First-principles data

La2Fe2GaGe3 [P1, no. 1], u: 5.4, j: 0.68, double counting: fixed, bands: r2scan, kelvin: 500 | r2SCAN+DMFT at 500 K with U = 5.4 eV, J = 0.68 eV and a fixed double counting | proportion of states on the magnetic ions at the poorer edge of the DMFT band gap, defined as 0 if the gap is absent or set by a broad band 0.00 %
CdTi2Te4 [Fd-3m, no. 227], double counting: fixed, bands: pbesol, kelvin: 600 | PBEsol+DMFT at 600 K with a fixed double counting | proportion of states on the magnetic ions at the poorer edge of the DMFT band gap, defined as 0 if the gap is absent or set by a broad band 0.00 %
HfNb5C4 [C2/m] | r2SCAN+DMFT at 600 K with a fixed double counting | proportion of states on the magnetic ions at the poorer edge of the DMFT band gap, defined as 0 if the gap is absent or set by a broad band 0.00 %
Li5Fe4Co2As6 [P2], double counting: fixed, bands: pbesol, kelvin: 600 | PBEsol+DMFT at 600 K with a fixed double counting | proportion of states on the magnetic ions at the poorer edge of the DMFT band gap, defined as 0 if the gap is absent or set by a broad band 0.00 %
Co4Ni [I4/m, no. 87], u: 4.0, double counting: fixed, bands: pbesol, kelvin: 600 | PBEsol+DMFT at 600 K with U = 4 eV and a fixed double counting | proportion of states on the magnetic ions at the poorer edge of the DMFT band gap, defined as 0 if the gap is absent or set by a broad band 0.00 %
Mn2Fe3Ge [P6_3/mmc, no. 194], double counting: fixed, bands: r2scan, kelvin: 600 | r2SCAN+DMFT at 600 K with a fixed double counting | proportion of states on the magnetic ions at the poorer edge of the DMFT band gap, defined as 0 if the gap is absent or set by a broad band 0.00 % | mean persistent Mn moment (DMFT) 3.45 μ_B